Computed values

formula	space group	method	result
Hf4AsN4Br2	R-3m	r²SCAN+D4	cell volume (hexagonal axes, Z = 3) 559.7 Å³
Hf2TiS6	P-31m	optPBE-vdW	unit cell volume (9 atoms) 198.9 Å³
Nb6AlIn	Pm-3	r²SCAN	cell volume V (8 atoms) 144.1 Å³; volume per atom 18.01 Å³
AsTeS2	P1	vdW-DF-cx	cell volume 216.6 Å³; number of formula units Z 2; volume per atom 27.08 Å³